Simulation summary

r²SCAN+rVV10 predicts that Sc(IO3)3 (R-3) has a formation energy from the elements of -1.06 eV atom⁻¹.